[r²SCAN] Sc₃TiTa₃N₈ (R3̄m, no. 166): interband ε2 (0.5 eV) = 32, interband ε2 (0.75 eV) = 18, interband ε2 (1 eV) = 8.1, interband ε2 (1.25 eV) = 7.5, interband ε2 (1.5 eV) = 9.9, interband ε2 (2 eV) = 4.0
[r²SCAN] LiRh (P-6m2): interband ε2 (0.5 eV) = 14, interband ε2 (0.75 eV) = 12, interband ε2 (1 eV) = 16, interband ε2 (1.25 eV) = 19, interband ε2 (1.5 eV) = 16, interband ε2 (2 eV) = 11
[r²SCAN] Y₃Pd₂Au₃ (P6̄2m, no. 189): interband ε2 (3 eV) = 9.3, interband ε2 (5 eV) = 6.5
[r²SCAN] Nb₂P₅ (Pnma, no. 62): interband ε2 (0.5 eV) = 34, interband ε2 (0.75 eV) = 16, interband ε2 (1 eV) = 12, interband ε2 (1.25 eV) = 12, interband ε2 (1.5 eV) = 12, interband ε2 (2 eV) = 15
[r²SCAN] Pt₂Ga (Pmma, no. 51): interband ε2 (0.5 eV) = 37, interband ε2 (0.75 eV) = 32, interband ε2 (1 eV) = 36, interband ε2 (1.25 eV) = 41, interband ε2 (1.5 eV) = 45, interband ε2 (2 eV) = 34
[r²SCAN] Y8Ge3PSe4 (R-3m): interband ε2 (3 eV) = 8.1, interband ε2 (5 eV) = 7.2
[r²SCAN] MgHf₅Zn₆ (Immm, no. 71): interband ε2 (0.5 eV) = 37, interband ε2 (0.75 eV) = 40, interband ε2 (1 eV) = 33, interband ε2 (1.25 eV) = 28, interband ε2 (1.5 eV) = 28, interband ε2 (2 eV) = 23
[r²SCAN] BaMg₄Sn₃ (P4/mmm, no. 123): interband ε2 (3 eV) = 21, interband ε2 (5 eV) = 4.2